Computed values

At the r²SCAN+rVV10 level, amorphous Hf₁₈Al₁₂Si₅.₃O₆₄.₇ (remark: a learned potential made the glass; this method failed its lab check; its conductivities tend to be low) shows a harmonic (Allen-Feldman) thermal conductivity at 100 K of 0.360 W/(m·K), a harmonic (Allen-Feldman) thermal conductivity at 150 K of 0.521 W/(m·K), a harmonic (Allen-Feldman) thermal conductivity at 200 K of 0.647 W/(m·K), a harmonic (Allen-Feldman) thermal conductivity at 250 K of 0.741 W/(m·K), a harmonic (Allen-Feldman) thermal conductivity at 400 K of 0.902 W/(m·K) and a harmonic (Allen-Feldman) thermal conductivity at 500 K of 0.954 W/(m·K).
At the r²SCAN+rVV10 level, amorphous Hf67Zr20Si13 oxide (remark: a learned potential made the glass; this method failed its lab check; its conductivities tend to be low) shows a harmonic (Allen-Feldman) thermal conductivity at 100 K of 0.390 W/(m·K), a harmonic (Allen-Feldman) thermal conductivity at 150 K of 0.545 W/(m·K), a harmonic (Allen-Feldman) thermal conductivity at 200 K of 0.663 W/(m·K), a harmonic (Allen-Feldman) thermal conductivity at 250 K of 0.750 W/(m·K), a harmonic (Allen-Feldman) thermal conductivity at 400 K of 0.891 W/(m·K) and a harmonic (Allen-Feldman) thermal conductivity at 500 K of 0.936 W/(m·K).
At the r²SCAN+rVV10 level, amorphous (Al₀.₈₂La₀.₁₈)₂O₃ (remark: a learned potential made the glass; this method failed its lab check; its conductivities tend to be low) shows a harmonic (Allen-Feldman) thermal conductivity at 600 K of 1.37 W/(m·K).
At the r²SCAN+rVV10 level, amorphous Hf₂₀.₇Al₁₀.₂Zr₄.₂O₆₅ (remark: a learned potential made the glass; this method failed its lab check; its conductivities tend to be low) shows a harmonic (Allen-Feldman) thermal conductivity at 100 K of 0.392 W/(m·K), a harmonic (Allen-Feldman) thermal conductivity at 150 K of 0.559 W/(m·K), a harmonic (Allen-Feldman) thermal conductivity at 200 K of 0.692 W/(m·K), a harmonic (Allen-Feldman) thermal conductivity at 250 K of 0.792 W/(m·K), a harmonic (Allen-Feldman) thermal conductivity at 400 K of 0.959 W/(m·K) and a harmonic (Allen-Feldman) thermal conductivity at 500 K of 1.01 W/(m·K).
At the r²SCAN+rVV10 level, amorphous Sn65Zn25Ga10 oxide (remark: a learned potential made the glass; this method failed its lab check; its conductivities tend to be low) shows a harmonic (Allen-Feldman) thermal conductivity at 100 K of 0.444 W/(m·K), a harmonic (Allen-Feldman) thermal conductivity at 150 K of 0.595 W/(m·K), a harmonic (Allen-Feldman) thermal conductivity at 200 K of 0.700 W/(m·K), a harmonic (Allen-Feldman) thermal conductivity at 250 K of 0.773 W/(m·K), a harmonic (Allen-Feldman) thermal conductivity at 400 K of 0.888 W/(m·K) and a harmonic (Allen-Feldman) thermal conductivity at 500 K of 0.923 W/(m·K).
According to r²SCAN+rVV10, amorphous Si₂₉.₃Ba₁₃.₂O₂₈.₇N₂₈.₇ (remark: a learned potential made the glass; this method failed its lab check; its conductivities tend to be low) has a harmonic (Allen-Feldman) thermal conductivity at 100 K of 0.301 W/(m·K), a harmonic (Allen-Feldman) thermal conductivity at 150 K of 0.421 W/(m·K), a harmonic (Allen-Feldman) thermal conductivity at 200 K of 0.509 W/(m·K), a harmonic (Allen-Feldman) thermal conductivity at 250 K of 0.574 W/(m·K), a harmonic (Allen-Feldman) thermal conductivity at 400 K of 0.690 W/(m·K) and a harmonic (Allen-Feldman) thermal conductivity at 500 K of 0.731 W/(m·K).
At the r²SCAN+rVV10 level, amorphous (Al₀.₇₈La₀.₂₂)₂O₃ (remark: a learned potential made the glass; this method failed its lab check; its conductivities tend to be low) shows a harmonic (Allen-Feldman) thermal conductivity at 600 K of 1.24 W/(m·K).
At the r²SCAN+rVV10 level, amorphous B₂₁.₆P₈.₄Al₆.₆O₆₃.₄ (remark: a learned potential made the glass; this method failed its lab check; its conductivities tend to be low) shows a harmonic (Allen-Feldman) thermal conductivity at 100 K of 0.337 W/(m·K), a harmonic (Allen-Feldman) thermal conductivity at 150 K of 0.455 W/(m·K), a harmonic (Allen-Feldman) thermal conductivity at 200 K of 0.545 W/(m·K), a harmonic (Allen-Feldman) thermal conductivity at 250 K of 0.616 W/(m·K), a harmonic (Allen-Feldman) thermal conductivity at 400 K of 0.756 W/(m·K) and a harmonic (Allen-Feldman) thermal conductivity at 500 K of 0.814 W/(m·K).
At the r²SCAN+rVV10 level, amorphous Al₁₉.₇Si₁₅K₃.₉O₆₁.₅ (remark: a learned potential made the glass; this method failed its lab check; its conductivities tend to be low) shows a harmonic (Allen-Feldman) thermal conductivity at 600 K of 1.10 W/(m·K).
According to r²SCAN+rVV10, amorphous gallium-antimony-tellurium-selenium (17 at.% Ga, 37 at.% Sb, 40 at.% Te and 6 at.% Se) (remark: a learned potential made the glass; this method failed its lab check; its conductivities tend to be low) has a harmonic (Allen-Feldman) thermal conductivity at 100 K of 0.134 W/(m·K), a harmonic (Allen-Feldman) thermal conductivity at 150 K of 0.139 W/(m·K), a harmonic (Allen-Feldman) thermal conductivity at 200 K of 0.141 W/(m·K), a harmonic (Allen-Feldman) thermal conductivity at 250 K of 0.142 W/(m·K), a harmonic (Allen-Feldman) thermal conductivity at 400 K of 0.143 W/(m·K) and a harmonic (Allen-Feldman) thermal conductivity at 500 K of 0.143 W/(m·K).
At the r²SCAN+rVV10 level, amorphous Si₀.₄₁₅N₀.₅₈₅:H (25.8 at.% H, density 2.3 g/cm³) (remark: a learned potential made the glass; this method failed its lab check; its conductivities tend to be low) shows a harmonic (Allen-Feldman) thermal conductivity at 100 K of 0.374 W/(m·K), a harmonic (Allen-Feldman) thermal conductivity at 150 K of 0.579 W/(m·K), a harmonic (Allen-Feldman) thermal conductivity at 200 K of 0.736 W/(m·K), a harmonic (Allen-Feldman) thermal conductivity at 250 K of 0.854 W/(m·K), a harmonic (Allen-Feldman) thermal conductivity at 400 K of 1.07 W/(m·K) and a harmonic (Allen-Feldman) thermal conductivity at 500 K of 1.14 W/(m·K).
At the r²SCAN+rVV10 level, amorphous Hf₃₂.₇Si₅.₈O₃₀.₈N₃₀.₈ (remark: a learned potential made the glass; this method failed its lab check; its conductivities tend to be low) shows a harmonic (Allen-Feldman) thermal conductivity at 100 K of 0.381 W/(m·K), a harmonic (Allen-Feldman) thermal conductivity at 150 K of 0.515 W/(m·K), a harmonic (Allen-Feldman) thermal conductivity at 200 K of 0.621 W/(m·K), a harmonic (Allen-Feldman) thermal conductivity at 250 K of 0.701 W/(m·K), a harmonic (Allen-Feldman) thermal conductivity at 400 K of 0.837 W/(m·K) and a harmonic (Allen-Feldman) thermal conductivity at 500 K of 0.881 W/(m·K).